Cr3TeSe8 in P-3m1 by r²SCAN+rVV10 (remark: another spin order may be lower) => total spin moment 7.30 μB per formula unit
V2MnFeRu4 in I4/mmm by DFT (PBEsol) (remark: another spin order may be lower) => magnetic moment 6.54 μB per formula unit
Tl2BiCu3Se4 in P21/m by r²SCAN+rVV10 => magnetic moment 0.00 μB per formula unit
NaNi2AlO6 in C2/m by r²SCAN+rVV10 => total magnetic moment 0.00 μB per formula unit
NiSeO4 in Cmcm by r2SCAN meta-GGA => magnetic moment per formula unit 0.00 μB
Au2RuTe3 in Pm by r²SCAN+rVV10 => total magnetic moment 0.00 μB/formula unit
NaLiSrMgF6 in P21 by r2SCAN meta-GGA => magnetic moment 0.00 μB/formula unit
Fe3AlB in Pm-3m by DFT (PBEsol) (remark: another spin order may be lower) => total magnetic moment 4.09 μB/formula unit